When La$_2$MnO$_4$ in I4/mmm is calculated with PBEsol, the volume of the unit cell is 185.0 Å³, the number of formula units Z is 2 and the volume per atom is 13.21 Å³.
We ran PBEsol on MoTi2CN2 in I4/mmm, #139 and found that its unit cell volume (Z = 2) is 115.4 Å³.
When Rh3Tl4 in R-3m is calculated with PET-OMat-S (machine-learned potential), the cell volume V (hexagonal axes, 21 atoms) is 431.4 Å³.
We ran PBEsol on Ca$_4$Po$_3$Te in Pm$\bar{3}$m and found that its volume of the conventional unit cell (8 atoms) is 263.9 Å³.
We ran PBEsol on C$_4$Ta$_3$Zr in Pm$\bar{3}$m and found that its unit-cell volume is 90.68 Å³ and its number of formula units Z is 1.
We ran BEEF-vdW on HfPt$_2$S$_8$Zr in C2/m (remark: doubtful: it relaxed to a cell whose proportions differ from the given one's by over 8%) and found that its unit-cell volume is 549.6 Å³ and its number of formula units Z is 2.
We ran AM05 on HfGaIr2 in Fm-3m and found that its cell volume V is 246.5 Å³ and its number of atoms in the cell is 16.
We ran PBEsol on aluminum in R$\bar{3}$m and found that its volume of the unit cell (hexagonal axes, 36 atoms) is 834.6 Å³.
We ran PET-OMat-S (machine-learned potential) on GaNi$_2$S$_3$ in Cc and found that its volume of the conventional unit cell is 417.5 Å³ and its number of atoms in the cell is 24.
When AlCdGeN$_3$ in P2$_1$ is calculated with HSE06, the unit cell volume is 144.9 Å³, the number of formula units Z is 2 and the volume per atom is 12.07 Å³.
We ran r2SCAN+U on O$_6$VY$_3$ in Ia$\bar{3}$ and found that its unit cell volume is 1099 Å³ and its number of atoms in the cell is 80.
When CoNiSi2Bi2 in R3m is calculated with PBE, the conventional cell volume (hexagonal axes, Z = 3) is 341.1 Å³.